Simulation summary

hexagonal BaPPt (space group P6̄m2) | r2SCAN meta-GGA | total spin moment: 0.00 μB/formula unit
hexagonal FeHfSn (space group P6̄2m) | r2SCAN meta-GGA | total spin moment: 0.00 μB/formula unit
tetragonal C₂CrNb (space group P4/mmm) | DFT (PBEsol) (remark: another spin order may be lower) | total spin moment: 1.65 μB/formula unit
trigonal Co₂Ge₅Mn₃ (space group P3m1) | r2SCAN meta-GGA (remark: the magnetic order is undecided) | total spin moment: 11.15 μB/formula unit
tri-α-PbO2-type O₆Ta₂Zn | r2SCAN meta-GGA | total spin moment: 0.00 μB/formula unit
AuIrF6 (space group P-1) | r2SCAN meta-GGA | total spin moment: 2.0 μB/formula unit
monoclinic Cl₉CuMg₂Rb₃ (space group C2/m) | r2SCAN+rVV10 | total spin moment: 0.00 μB/formula unit
rhombohedral Cl₂Hg (space group R3̄m) | r2SCAN+rVV10 | total spin moment: 0.00 μB/formula unit
orthorhombic B₂FeMn₂ (space group Cmmm) | r2SCAN meta-GGA | total spin moment: 6.69 μB/formula unit
hexagonal CGaMnNb (space group P6̄m2) | TM (remark: another spin order may be lower) | total spin moment: 1.19 μB/formula unit
monoclinic AgNa₂O₄Zr (space group C2/m) | r2SCAN meta-GGA (remark: the magnetic order is undecided) | total spin moment: 1.00 μB/formula unit
NiCo2Pt (space group P4/mmm) | HSE06 hybrid DFT | total spin moment: 5.50 μB/formula unit
low-temperature orthorhombic NaCN (space group Pmmn) | HSE06 hybrid DFT | total spin moment: 0.00 μB/formula unit
tetragonal GeIn₂N₄Zn (space group I4̄2m) | r2SCAN+rVV10 | total spin moment: 0.00 μB/formula unit
Sr3Bi2O (space group Pbam) | r2SCAN meta-GGA | total spin moment: 0.00 μB/formula unit
trigonal Bi₂CoO₆ (space group P3̄1m) | r2SCAN+rVV10 (remark: other calculations of this phase find no net moment) | total spin moment: 3.06 μB/formula unit